First-principles data

With r2SCAN meta-GGA, we obtain for LaNi2Al9 in I41/amd, #141 a quadrupole coupling size (Ni) of 2.65 MHz and a highest NQR line (Ni) of 1.34 MHz.
Calculations on La2Pd6B in P-3m1, #164 with r2SCAN meta-GGA yield a quadrupole coupling size (Pd) of 179 MHz, a highest NQR line (Pd) of 47.9 MHz, a field gradient Vzz (B) of -0.52 ×10²¹ V/m², a field gradient's asymmetry (B) of 0.00, a quadrupole coupling size (B) of 0.506 MHz and a highest NQR line (B) of 0.253 MHz.
With r2SCAN meta-GGA, we obtain for ZrMn2Al5 in I4/mmm, #139 a quadrupole coupling size (Mn) of 22.3 MHz and a highest NQR line (Mn) of 6.68 MHz.
With r2SCAN meta-GGA, we obtain for Sc2O2Se in P-3m1 a quadrupole coupling size (O) of 1.31 MHz, a highest NQR line (O) of 0.392 MHz, a field gradient Vzz (Se) of 7.23 ×10²¹ V/m² and a field gradient's asymmetry (Se) of 0.00.
With r2SCAN+rVV10, we obtain for NaBa3O2 in Cmcm a quadrupole coupling size (O) of 0.744 MHz and a highest NQR line (O) of 0.217 MHz.
Calculations on Cs3Cr2I9 in R-3c, #167 with r2SCAN+U+rVV10 yield a quadrupole coupling size (Cr) of 0.018 MHz and a highest NQR line (Cr) of 0.009 MHz.
Calculations on LiNb2O4 in Pnnm, #58 with r2SCAN meta-GGA yield a quadrupole coupling size (Nb) of 32.4 MHz and a highest NQR line (Nb) of 5.30 MHz.
Calculations on V2Ni6Pd in C2/m, #12 with r2SCAN meta-GGA yield a quadrupole coupling size (Pd) of 165 MHz and a highest NQR line (Pd) of 48.8 MHz.